Sb8Se9S3 (P-1) by r2SCAN+rVV10 shifted to the HSE06 gap => refractive index at 589 nm normal to the ab plane 4.19, n(589 nm) at 3° from the b axis 5.03, index of refraction along a at a wavelength of 589 nm 5.51
PbYIO6 (#163) by r2SCAN shifted to the HSE06 gap => RI at 589 nm (polarization ⊥ c) 2.05, refractive index at 589 nm for light polarized along c 2.00
ZnGeO3 (#51) by r2SCAN shifted to the HSE06 gap => index of refraction along a at a wavelength of 589 nm 1.83, nb(589 nm) 1.89, refractive index at 589 nm for light polarized along c 1.85
Ca2FeNb2O8 (#15) by r2SCAN+U shifted to the HSE06 gap => principal refractive index at 589 nm (16° from a) 2.17, nb(589 nm) 2.20, n at 589 nm along the indicatrix axis 18° from the crystallographic c axis 2.23
CrNbI6 (#8) by r2SCAN+U+rVV10 shifted to the HSE06 gap => principal refractive index at 589 nm (43° from a) 2.56, nb(589 nm) 2.75, n at 589 nm along the indicatrix axis 44° from the crystallographic c axis 3.23
CuC6N2H4SCl (Ima2) by r2SCAN+rVV10 shifted to the HSE06 gap => index of refraction along a at a wavelength of 589 nm 2.69, nb(589 nm) 1.93, refractive index at 589 nm for light polarized along c 2.32
Fr3CoF6 (#2) by r2SCAN+U shifted to the HSE06 gap => n at 589 nm along the indicatrix axis 53° from the crystallographic c axis 1.59, n(589 nm) at 35° from the b axis 1.60, n at 589 nm along the indicatrix axis 38° from the crystallographic c axis 1.61
K2AcNpS4 (#10) by r2SCAN+rVV10 shifted to the HSE06 gap => refractive index at 589 nm normal to the ab plane 2.15, nb(589 nm) 2.42, index of refraction along a at a wavelength of 589 nm 2.54